compound  space group  system  functional  remark  total magnetic moment per atom [Bohr magnetons per atom]  experimental value
VInO₄  No. 141  -  r2SCAN meta-GGA  -  0.00  -
NiAl  No. 166  using the AlCu cell parameters  DFT (PBE)  -  0.00  -
RhSr₂H₅  No. 107  -  r²SCAN+rVV10  -  0.00  -
AuNaK  No. 69  -  r2SCAN meta-GGA  -  0.00  -
HoLiF₄  No. 125  -  r²SCAN+rVV10  4f moments left out  0.00  HoLiF4 (scheelite, I41/a): saturation moment per atom = 1.16 μB (4.2 K)
PdCa₂SiC₆  No. 187  -  r2SCAN meta-GGA  -  0.00  -
Be₈SiAs₄  No. 119  -  r2SCAN meta-GGA  -  0.00  -
NiS  No. 194  using the NiSe cell parameters  DFT (PBE)  -  0.00  -